DFT results

At the DFT-r2SCAN level, TlBO3 (R-3c, No. 167) shows a unit-cell volume (hexagonal axes) of 345.9 Å³, a number of formula units Z of 6 and a volume per atom of 11.53 Å³.
At the EAM (force field) level, TaAu3 (P-6m2, No. 187) shows a unit-cell volume of 70.09 Å³, a number of formula units Z of 1 and a volume per atom of 17.52 Å³.
According to DFT-r2SCAN, SiNiGe (P63/mmc) has a unit-cell volume (Z = 2) of 83.48 Å³ and a volume per atom of 13.91 Å³.
At the DFT (LDA) level, C3Si (P-4m2) shows a unit-cell volume (4 atoms) of 31.24 Å³.
According to DFT-r2SCAN, Sn5Se5S (C2/m, No. 12) has a unit-cell volume (22 atoms) of 593.5 Å³.
According to DFT-r2SCAN, ReNiSn (F-43m, No. 216) has a unit-cell volume of 205.7 Å³ and a number of atoms in the cell of 12.
At the DFT-r2SCAN level, Sc3Zr5Co4Si8 (Pm, No. 6) shows a unit-cell volume of 318.8 Å³ and a number of atoms in the cell of 20.
At the DFT-HSE06 level, In5Ga3N8 (C2/m) shows a unit-cell volume of 362.0 Å³ and a number of atoms in the cell of 32.
According to DFT-r2SCAN, CsRbBa2Hf2Ta2O12 (P-4m2, No. 115) has a unit-cell volume of 281.4 Å³ and a number of atoms in the cell of 20.
According to r2SCAN+D3(BJ)-ATM, Hf3N4 (hafnium(IV) nitride) (I-43d, No. 220) has a unit-cell volume of 427.8 Å³ and a number of atoms in the cell of 28.
According to DFT-PBEsol, CsKTi2O12I2 (C2, No. 5) has a unit-cell volume of 594.1 Å³, a number of atoms in the cell of 36 and a volume per atom of 16.50 Å³.
According to MACE-MPA-0 (machine-learned potential), Pb3ZrTi2O9 (Cmmm, No. 65) has a unit-cell volume of 402.8 Å³ and a number of formula units Z of 2.
According to HSEsol, Hg2SnGeAs4 (I-42m, No. 121) has a unit-cell volume of 417.0 Å³ and a number of formula units Z of 2.
At the PET-OMat-S (machine-learned potential) level, CaZrTe3 (P6_3/mmc, No. 194) shows a unit-cell volume of 328.7 Å³ and a number of formula units Z of 2.
At the DFT-r2SCAN level, Li3MnGa4 (I4/mmm, No. 139) shows a unit-cell volume of 232.2 Å³ and a number of formula units Z of 2.
At the DFT-r2SCAN level, Li2CaGeO4 (I-42m) shows a unit-cell volume of 172.8 Å³ and a number of atoms in the cell of 16.
At the DFT-PBEsol level, Ti2NiPd5 (I4/mmm, No. 139) shows a unit-cell volume of 223.8 Å³, a number of formula units Z of 2 and a volume per atom of 13.99 Å³.
At the DFT-r2SCAN level, Sc13Ge16 (Cmmm) shows a unit-cell volume of 2265 Å³ and a number of atoms in the cell of 116.
At the r2SCAN+rVV10 level, Sn4SbTe7 (P-3m1, No. 164) shows a unit-cell volume (12 atoms) of 384.7 Å³.
At the DFT-r2SCAN level, Sr2LaScO5 (C2/c) shows a unit-cell volume (Z = 8) of 1117 Å³ and a volume per atom of 15.51 Å³.
At the DFT-HSE06 level, MgZnGa (F-43m, No. 216) shows a unit-cell volume (12 atoms) of 232.9 Å³ and a volume per atom of 19.41 Å³.
At the r2SCAN+rVV10 level, Ba4Ti3Si(BO3)8 (R-3c, No. 167) shows a unit-cell volume (hexagonal axes) of 2784 Å³, a number of formula units Z of 6 and a volume per atom of 11.60 Å³.
At the optB88-vdW level, Ga3In2Bi5 (I-4m2, No. 119) shows a unit-cell volume (20 atoms) of 717.6 Å³.
At the r2SCAN+rVV10 level, Al4Si2C5 (R-3m, No. 166) shows a unit-cell volume (hexagonal axes, Z = 3) of 363.3 Å³ and a volume per atom of 11.01 Å³.
At the DFT-r2SCAN level, Mg2NiAl (P6_3/mmc, No. 194) shows a unit-cell volume (8 atoms) of 132.8 Å³.
According to DFT-PBEsol, Cs6Ag3AuI2 (I4mm) has a unit-cell volume (Z = 2) of 999.3 Å³ and a volume per atom of 41.64 Å³.
According to r2SCAN+rVV10, Ga4P2AsSb (I-42m, No. 121) has a unit-cell volume (16 atoms) of 361.4 Å³.
According to r2SCAN+U, MgMnTe2 (P-4m2, No. 115) has a unit-cell volume (Z = 1) of 133.3 Å³.
At the DFT-r2SCAN level, BaCa3Zr4O12 (Im-3, No. 204) shows a unit-cell volume of 539.6 Å³ and a number of formula units Z of 2.
According to DFT (LDA), Hf2ZrGa (Pmm2, No. 25) has a unit-cell volume (4 atoms) of 77.22 Å³.
At the PET-OMat-S (machine-learned potential) level, Ba6AlBiSb (P-6, No. 174) shows a unit-cell volume (9 atoms) of 403.2 Å³.
At the DFT-r2SCAN level, Ag2In2Zr2Te3Se3 (Pm, No. 6) shows a unit-cell volume of 340.0 Å³, a number of formula units Z of 1 and a volume per atom of 28.34 Å³.